Computed values

formula  symmetry  theory  result
AlB3As4  Imm2  PBE+D3(BJ)  unit cell volume (16 atoms) 304.5 Å³
HfTiSe3S  Pm  DFT-HSE06  unit cell volume 154.9 Å³; number of formula units Z 1
Mn2CoNi3  Cmmm  DFT-PBEsol  unit cell volume (Z = 2) 129.8 Å³
W2VSi2C5  P3m1  DFT-PBEsol  unit cell volume 114.3 Å³; number of atoms in the cell 10
MgPbS2  C2/m  MS1  unit cell volume (24 atoms) 533.2 Å³; volume per atom 22.22 Å³
Sb2Se3  P31m  optB86b-vdW  unit cell volume (5 atoms) 163.1 Å³
Sn2SeTe  Pmn2_1  r2SCAN+rVV10  unit cell volume 238.9 Å³; number of formula units Z 2; volume per atom 29.86 Å³
Li2PtSn  F-43m  r2SCAN+SOC  unit cell volume (16 atoms) 249.7 Å³; volume per atom 15.60 Å³
HgCdTe2  R3m  r2SCAN+rVV10  unit cell volume (hexagonal axes) 416.0 Å³; number of formula units Z 3
TaMoIrAg  Pmm2  DFT (LDA)  unit cell volume (4 atoms) 61.33 Å³
PbHgO3  R-3c  DFT-r2SCAN  unit cell volume (hexagonal axes) 423.6 Å³; number of formula units Z 6
ZrScInAl  I4/mmm  DFT-PBEsol  unit cell volume (16 atoms) 320.5 Å³